Calculated properties

## actinium oxychloride (P4/nmm), T/K = 600
r²SCAN results
phonon frequency at 50% of cumulative κ_lat (grain size 100 nm): 75 cm⁻¹
phonon frequency at 90% of cumulative κ_lat (grain size 100 nm): 351 cm⁻¹

## johannsenite (CaMnSi2O6), T/K = 600
r2SCAN+U results
phonon frequency at 50% of cumulative κ_lat (grain size 100 nm): 125 cm⁻¹
phonon frequency at 90% of cumulative κ_lat (grain size 100 nm): 524 cm⁻¹